Calculated properties

compound, symmetry, measured, theory, remark, result
trigonal Ga3O14SbSi2Sr3, No. 150, -, r2SCAN meta-GGA, -, S_vib(50 K) 32 J/(mol K); S_vib(100 K) 122 J/(mol K); S_vib(200 K) 299 J/(mol K); S_vib(298 K) 448 J/(mol K); S_vib(600 K) 777 J/(mol K); S_vib(1000 K) 1051 J/(mol K)
monoclinic CdCuGaS3, No. 8, -, PET-OMAD-S (machine-learned potential), -, lowest optical phonon frequency at Γ (imaginary shown as negative) 56.33 cm^-1; coefficient of linear expansion at room temperature averaged over the three principal axes 6.712 ppm/K; mode-averaged Grüneisen parameter at room temperature 0.786; CP(T = 300 K) 137.04 J/(mol K); entropy at 298.15 K 196.02 J/(mol K)
Sc6AuAl5, Cmmm, -, r2SCAN meta-GGA, -, distance to the convex hull 41 meV per atom; cohesive energy per atom 4.31 eV atom⁻¹; electronic density of states at the Fermi level N(EF) 0.52 per eV per atom; band-structure Sommerfeld coefficient γ_band 14.6 mJ/(mol K²); theoretical density 4.30 g/cm3; formation energy per atom including spin-orbit coupling -0.516 eV atom⁻¹
CrSbS2, Pc, -, r²SCAN+rVV10, -, distance to the convex hull 40 meV per atom; cohesive energy per atom 3.87 eV atom⁻¹; electronic density of states at the Fermi level N(EF) 0.16 per eV per atom; band-structure Sommerfeld coefficient γ_band 1.52 mJ/(mol K²); theoretical density 4.89 g/cm3; formation energy per atom including spin-orbit coupling -0.696 eV atom⁻¹
tetragonal Ge2Pt7Sn2Y, No. 139, -, r2SCAN meta-GGA, -, distance to the convex hull 111 meV per atom; cohesive energy per atom 5.47 eV atom⁻¹; electronic density of states at the Fermi level N(EF) 0.30 per eV per atom; band-structure Sommerfeld coefficient γ_band 8.5 mJ/(mol K²); theoretical density 12.82 g/cm3; formation energy per atom including spin-orbit coupling -0.579 eV atom⁻¹
tetragonal C5TaTi4, No. 87, -, "r²SCAN, harmonic", -, "first phonon band gap edge ratio from r2SCAN (upper/lower, 1 when there is no gap) 1.1; r2SCAN-calculated energy of zero-point motion 81.0 meV per atom; phonon entropy at 298 K calculated with r2SCAN 139 J/(mol K)"
monazite-type CaSO4, P21/c, "CaSO4 (insoluble anhydrite, Cmcm): standard entropy = 106.7 J/(mol K) (298.15 K)", "r²SCAN+rVV10, harmonic", -, "first phonon band gap edge ratio from r2SCAN (upper/lower, 1 when there is no gap) 1.23; r2SCAN-calculated energy of zero-point motion 91.7 meV per atom; lattice vibrational entropy at T = 298 K calculated with vdW-corrected r2SCAN 103.2 J/(mol K)"
tetragonal Fe2PSiY, No. 107, -, r2SCAN meta-GGA, -, distance to the convex hull 154 meV per atom; cohesive energy per atom 5.04 eV atom⁻¹; electronic density of states at the Fermi level N(EF) 0.51 per eV per atom; band-structure Sommerfeld coefficient γ_band 5.95 mJ/(mol K²); theoretical density 5.83 g/cm3
orthorhombic BaLu2Te4, No. 62, -, r²SCAN+rVV10, -, Cv(50 K) 98.0 J/(mol K); Cv(100 K) 147.7 J/(mol K); Cv(200 K) 167.3 J/(mol K); Cv(298 K) 171.5 J/(mol K); Cv(600 K) 173.6 J/(mol K); Cv(1000 K) 174.3 J/(mol K)
tetragonal AlCuZr4, No. 97, -, r2SCAN meta-GGA, -, distance to the convex hull 28 meV per atom; cohesive energy per atom 5.28 eV atom⁻¹; electronic density of states at the Fermi level N(EF) 0.68 per eV per atom; band-structure Sommerfeld coefficient γ_band 9.54 mJ/(mol K²); theoretical density 6.32 g/cm3
rutile CrO2, P42/mnm, "cohesive energy = 5.16 eV per atom, Sommerfeld coefficient = 2.499 mJ/(mol K²) (fit including T^3/2 magnon term, specific heat), density = 4.89 g/cm³ (rutile, X-ray density)", r2SCAN meta-GGA, -, distance to the convex hull 0.0 meV per atom; cohesive energy per atom 5.24 eV atom⁻¹; electronic density of states at the Fermi level N(EF) 0.14 per eV per atom; band-structure Sommerfeld coefficient γ_band 0.99 mJ/(mol K²); theoretical density 4.94 g/cm3
AlSnAsO4, Pmc21, -, "PET-MAD, harmonic, at constant volume, on a structure that the potential relaxed and DFT didn't", -, harmonic heat capacity at 298 K by a learned potential 131.6 J/(mol K)
monoclinic As3C3Ti4W2, No. 15, -, r2SCAN meta-GGA, -, distance to the convex hull 8 meV per atom; cohesive energy per atom 6.27 eV atom⁻¹; electronic density of states at the Fermi level N(EF) 0.30 per eV per atom; band-structure Sommerfeld coefficient γ_band 8.4 mJ/(mol K²); theoretical density 8.59 g/cm3; formation energy per atom including spin-orbit coupling -0.747 eV atom⁻¹
RuRh, P4/mmm, -, GGA-PBEsol, -, coefficient of linear expansion at room temperature averaged over the three principal axes 7.501 ppm/K; mode-averaged Grüneisen parameter at room temperature 2.425; CP(T = 300 K) 49.14 J/(mol K); entropy at 298.15 K 61.10 J/(mol K)
tetragonal BaMg2P2, No. 139, -, r2SCAN meta-GGA, -, lowest optical phonon frequency at Γ (imaginary shown as negative) 57.22 cm^-1; coefficient of linear expansion at room temperature averaged over the three principal axes 16.41 ppm/K; linear thermal expansivity normal to the c-axis at room temperature 14.78 ppm/K; c-axis coefficient of thermal expansion (CTE) at room temperature 19.67 ppm/K; mode-averaged Grüneisen parameter at room temperature 1.532; CP(T = 300 K) 115.20 J/(mol K)
trigonal AsO6PtRa, No. 149, -, r2SCAN meta-GGA, -, distance to the convex hull 78 meV per atom; cohesive energy per atom 4.50 eV atom⁻¹; electronic density of states at the Fermi level N(EF) 0.13 per eV per atom; band-structure Sommerfeld coefficient γ_band 2.61 mJ/(mol K²); theoretical density 7.26 g/cm3; formation energy per atom including spin-orbit coupling -1.507 eV atom⁻¹
orthorhombic Co2Sc3Si3, No. 63, -, r2SCAN meta-GGA, -, S_vib(50 K) 7.2 J/(mol K); S_vib(100 K) 43.2 J/(mol K); S_vib(200 K) 127.2 J/(mol K); S_vib(298 K) 193.6 J/(mol K); S_vib(600 K) 324.0 J/(mol K); S_vib(1000 K) 424.0 J/(mol K)
orthorhombic C4HfNb2Ta, No. 47, -, PBEsol+DMFT, -, Sommerfeld coefficient γ 7.560 mJ/(mol K²)
rhombohedral GeLa2MgO6, No. 148, -, "r²SCAN, harmonic", -, "first phonon band gap edge ratio from r2SCAN (upper/lower, 1 when there is no gap) 1.07; r2SCAN-calculated energy of zero-point motion 63.4 meV per atom; phonon entropy at 298 K calculated with r2SCAN 203 J/(mol K)"
monoclinic La3OSn, No. 12, -, r²SCAN+rVV10, -, distance to the convex hull 93 meV per atom; cohesive energy per atom 5.43 eV atom⁻¹; electronic density of states at the Fermi level N(EF) 0.62 per eV per atom; band-structure Sommerfeld coefficient γ_band 7.35 mJ/(mol K²); theoretical density 6.29 g/cm3; formation energy per atom including spin-orbit coupling -1.633 eV atom⁻¹
rhombohedral Fe8MgSc3, No. 160, -, r2SCAN meta-GGA, -, distance to the convex hull 39 meV per atom; cohesive energy per atom 4.34 eV atom⁻¹; electronic density of states at the Fermi level N(EF) 0.53 per eV per atom; band-structure Sommerfeld coefficient γ_band 15.0 mJ/(mol K²); theoretical density 5.74 g/cm3
glassy Hf0.54Sr0.46O1.54, -, -, r²SCAN+rVV10, a learned potential made the glass, S_vib at room temperature 2.86 k_B per atom; vibrational zero-point energy 58.5 meV per atom
glassy Hf0.6Al0.4O1.8, -, -, r²SCAN+rVV10, a learned potential made the glass, S_vib at room temperature 2.12 k_B per atom; vibrational zero-point energy 75.9 meV per atom
Sr2RhAu3Ge4, P-4m2, -, r2SCAN meta-GGA, -, distance to the convex hull 57 meV per atom; cohesive energy per atom 4.02 eV atom⁻¹; electronic density of states at the Fermi level N(EF) 0.46 per eV per atom; band-structure Sommerfeld coefficient γ_band 10.9 mJ/(mol K²); theoretical density 9.24 g/cm3; formation energy per atom including spin-orbit coupling -0.557 eV atom⁻¹